Simulation summary

| formula | space group | method | remark | result |
|---|---|---|---|---|
| ZrNbW | Imma | DFT-r2SCAN | - | magnitude of the Nb quadrupole coupling constant 29.8 MHz; highest zero-field quadrupole resonance frequency of the Nb nuclei 4.80 MHz; Vzz(W) 9.94 ×10²¹ V/m²; η of the EFG at W 0.83 |
| C6H16O4P2 | P-1 | HSE06+D3 | - | maximum first-shell bond length around carbon 1.095 Å |
| TiNb4Tc5 | P4/mmm | DFT-r2SCAN | - | (ρλ)_max (worst transport axis) 15.1 ×10⁻¹⁶ Ω m² |
| Ag2Hg3US6 | C2/m | r2SCAN with spin–orbit coupling | - | valence-band spin splitting 0.00 meV; linear spin-splitting coefficient for holes 0.00 eV Å; CB spin splitting 0.00 meV; coefficient α of the linear-in-k spin splitting in the conduction band 0.00 eV Å |
| Ni3Nb2S8 | P-3m1 | rVV10 | not the ground state | heat of formation -0.62 eV/atom |
| RbTa3O6(SeO3)2 | P-3m1 | DFT-HSE06 | - | calculated bandgap 4.18 eV |
| WN(10-12) [P-6m2]/C(100) [Fd-3m] junction | - | r2SCAN+rVV10 | - | shortest interatomic distance across the interface 2.01 Å |
| WPt2 | Immm | DFT-r2SCAN | - | volume 15.2 Å³/atom |